Simulation summary

Q: What does DFT-PBEsol give for ordoñezite (ZnSb2O6) (temperature: 300, grain: 50)?
A: The lattice thermal conductivity along the most conductive direction at 300 K from the Boltzmann transport equation with PBEsol is 16.42 W/m-K, the orientation-averaged κ_ph at 300 K with all elements monoisotopic, from PBEsol Boltzmann transport is 16.23 W/m-K, the PBEsol-BTE ratio of four-phonon to total scattering for heat-transporting modes at T = 300 K is 6.6 %, the PBEsol BTE phonon MFP at 50% thermal conductivity accumulation at 300 K is 53.8 nm, the κ_lat (a axis, 300 K, PBEsol BTE) is 15.66 W/m-K and the BTE-calculated LTC parallel to the b axis at 300 K using the PBEsol functional is 15.66 W/m-K.

Q: What does DFT-PBEsol give for ScSbO4 (Cmmm) (temperature: 300)?
A: The lattice thermal conductivity along the most conductive direction at 300 K from the Boltzmann transport equation with PBEsol is 43.82 W/m-K, the orientation-averaged κ_ph at 300 K with all elements monoisotopic, from PBEsol Boltzmann transport is 29.04 W/m-K, the PBEsol-BTE ratio of four-phonon to total scattering for heat-transporting modes at T = 300 K is 3.9 %, the PBEsol BTE phonon MFP at 50% thermal conductivity accumulation at 300 K is 52.3 nm, the κ_lat (a axis, 300 K, PBEsol BTE) is 25.53 W/m-K and the BTE-calculated LTC parallel to the b axis at 300 K using the PBEsol functional is 17.33 W/m-K.